DFT results

Within SCAN+rVV10, ScPTe [P4/nmm] is found to have a volume of the unit cell (6 atoms) of 135.4 Å³.

B1 CaSe was studied in vdW-DF-cx, where its volume of the unit cell (8 atoms) equals 203.8 Å³.

NbO2Br [P21/m] was studied in r2SCAN+D4, where its volume of the unit cell equals 140.4 Å³ and its number of atoms in the cell equals 8.

zinc-blende CdSe [F-43m] was studied in SCAN, where its volume of the unit cell (8 atoms) equals 229.6 Å³ and its volume per atom equals 28.70 Å³.

Within HSE12s, Sc2HfN3 [Immm] is found to have a volume of the unit cell of 135.5 Å³ and a number of atoms in the cell of 12.

TlAsS2 [P21/c] was studied in PBE, where its volume of the unit cell (Z = 8) equals 926.7 Å³.

ordered Ta$_{0.5}$Nb$_{2.5}$In [I4/mmm] was studied in r2SCAN+SOC, where its volume of the unit cell (16 atoms) equals 301.1 Å³ and its volume per atom equals 18.82 Å³.

CaSeO$_{3}$ [P2$_{1}$/m] was studied in r2SCAN+U, where its volume of the unit cell equals 138.0 Å³ and its number of atoms in the cell equals 10.